DFT results

BaIrGeBi (space group P4/nmm)
functional: r²SCAN+rVV10
average Ba Bader charge: 1.28 e
average Ir Bader charge: -0.80 e
average Ge Bader charge: -0.01 e
average Bi Bader charge: -0.48 e

C₁₇H₁₃ClFNO₃ (space group P1̄)
functional: r²SCAN+rVV10
average C Bader charge: 0.28 e
average O Bader charge: -1.18 e
average N Bader charge: -1.31 e
average Cl Bader charge: -0.22 e
average F Bader charge: -0.69 e

YbCmO₄ (space group R3̄m)
functional: r2SCAN
average Yb Bader charge: 2.22 e
average QTAIM charge on Cm: 2.39 e
average O Bader charge: -1.15 e

cesium hafnium molybdenum oxide (Cs₂HfMo₃O₁₂) (space group C2/c)
functional: r2SCAN
average Cs Bader charge: 0.92 e
average Hf Bader charge: 2.80 e
average Mo Bader charge: 2.72 e
average O Bader charge: -1.07 e

sodium cerium indium selenide (Na₂CeInSe₄) (space group P2/m)
functional: r²SCAN+rVV10
average Na Bader charge: 0.86 e
average Ce Bader charge: 1.81 e
average In Bader charge: 1.24 e
average Se Bader charge: -1.19 e

intermetallic Sr₂CuAl (space group Amm2)
functional: r2SCAN
average Sr Bader charge: 1.24 e
average Cu Bader charge: -1.88 e
average Al Bader charge: -0.59 e

sodium manganese indium chloride (NaMnIn₂Cl₅) (space group Cmc2₁)
functional: r²SCAN+U+rVV10
average Na Bader charge: 0.88 e
average Mn Bader charge: 1.43 e
average In Bader charge: 0.79 e
average Cl Bader charge: -0.78 e

cesium lithium iron chloride (CsLiFe₂Cl₈) (space group C2/m)
functional: r²SCAN+U+rVV10
average Cs Bader charge: 0.90 e
average Li Bader charge: 0.92 e
average Fe Bader charge: 1.62 e
average Cl Bader charge: -0.63 e

intermetallic Ba₂Zn₃In (space group Fmmm)
functional: r2SCAN
average Ba Bader charge: 1.21 e
average Zn Bader charge: -0.52 e
average In Bader charge: -0.86 e

C₁₆H₁₄N₂O₁₀ (space group P1̄)
functional: r²SCAN+rVV10
average C Bader charge: 0.47 e
average H Bader charge: 0.42 e
average O Bader charge: -1.24 e
average N Bader charge: -0.50 e

NdTeO3Br (space group P4/nmm)
functional: r²SCAN+rVV10
average Nd Bader charge: 2.20 e
average Te Bader charge: 2.30 e
average Br Bader charge: -0.63 e
average O Bader charge: -1.29 e

intermetallic YMg₂Ni (space group Cmcm)
functional: r2SCAN
average Y Bader charge: 1.36 e
average Mg Bader charge: 1.02 e
average Ni Bader charge: -3.32 e